{"compound": "Sc2Cr5C4", "space_group": "Pbam", "method": "PBE", "volume of the conventional unit cell (Z = 2) [Å³]": 218.0}
{"compound": "Nb2S5", "space_group": "No. 15", "method": "r2SCAN", "volume of the conventional unit cell (28 atoms) [Å³]": 637.7}
{"compound": "ZrZn16Ge15As8P24", "space_group": "P1", "method": "r2SCANh", "volume of the conventional unit cell (64 atoms) [Å³]": 1322, "volume per atom [Å³]": 20.66}
{"compound": "CdSnO2", "space_group": "P4mm", "method": "rVV10", "volume of the conventional unit cell [Å³]": 71.87, "number of atoms in the cell": 4, "volume per atom [Å³]": 17.97}
{"compound": "Mn3Co4", "space_group": "I4/mmm", "method": "PBEsol", "volume of the conventional unit cell [Å³]": 153.7, "number of formula units Z": 2}
{"compound": "MnCoSi", "space_group": "No. 62", "method": "r2SCAN", "volume of the conventional unit cell [Å³]": 144.0, "number of atoms in the cell": 12}
{"compound": "NiCo2Ge2", "space_group": "No. 187", "method": "MACE-MPA-0 (machine-learned potential)", "remark": "not the ground state", "volume of the conventional unit cell [Å³]": 64.85, "number of formula units Z": 1}
{"compound": "Sn2TeSe", "space_group": "P4/mmm", "method": "PBE", "volume of the conventional unit cell (4 atoms) [Å³]": 121.6}
{"compound": "InPd6Te", "space_group": "P4/mmm", "method": "r2SCAN-L", "volume of the conventional unit cell [Å³]": 133.4, "number of atoms in the cell": 8}
{"compound": "AgGa", "space_group": "R-3m", "method": "PET-OMat-S (machine-learned potential)", "volume of the conventional unit cell (hexagonal axes) [Å³]": 106.7, "number of atoms in the cell": 6}
{"compound": "CsTiTaO5", "space_group": "No. 62", "method": "HSE06", "volume of the conventional unit cell [Å³]": 500.8, "number of atoms in the cell": 32}
{"compound": "TeCl4", "space_group": "C2/c", "method": "LAK", "volume of the conventional unit cell (Z = 16) [Å³]": 2402, "volume per atom [Å³]": 30.02}
{"compound": "gold", "space_group": "No. 229", "method": "TPSS", "volume of the conventional unit cell [Å³]": 35.08, "number of atoms in the cell": 2}
{"compound": "galena (lead(II) sulfide)", "method": "PBE", "volume of the conventional unit cell (8 atoms) [Å³]": 219.4}
{"compound": "SbGaBr6", "space_group": "No. 148", "method": "r2SCAN", "volume of the conventional unit cell (hexagonal axes, Z = 3) [Å³]": 706.8}
{"compound": "Sn2Ge5C", "space_group": "P3m1", "method": "PBEsol", "volume of the conventional unit cell [Å³]": 182.1, "number of formula units Z": 1}
{"compound": "NaInTe2", "space_group": "No. 122", "method": "r2SCAN+rVV10", "volume of the conventional unit cell (Z = 4) [Å³]": 595.7}
{"compound": "Ni5CuIn4", "space_group": "No. 123", "method": "PBEsol", "volume of the conventional unit cell (Z = 1) [Å³]": 140.8}
{"compound": "TlPuO2(CO3)", "space_group": "No. 194", "method": "r2SCAN+U", "volume of the conventional unit cell [Å³]": 240.2, "number of atoms in the cell": 16}
{"compound": "Cu2InAlO4", "space_group": "No. 164", "method": "PBE", "volume of the conventional unit cell [Å³]": 97.86, "number of atoms in the cell": 8}
{"compound": "silver indium telluride", "space_group": "No. 122", "method": "r2SCAN", "volume of the conventional unit cell (16 atoms) [Å³]": 545.5}
{"compound": "chalcopyrite-type NaPN2", "method": "PET-OMat-S (machine-learned potential)", "volume of the conventional unit cell (Z = 4) [Å³]": 176.2}
{"compound": "GeV2C2Sn", "space_group": "I-4m2", "method": "PBEsol", "volume of the conventional unit cell (12 atoms) [Å³]": 190.3, "volume per atom [Å³]": 15.86}
{"compound": "GaCr2VO6", "space_group": "No. 15", "method": "HSE06", "volume of the conventional unit cell (Z = 8) [Å³]": 780.0}